Ti₂V₃C₅ in No. 166 | r2SCAN with the coupling to phonons | electronic heat capacity coefficient calculated with r2SCAN, after any correction for spin-orbit interaction: 15.18 mJ/(mol K²)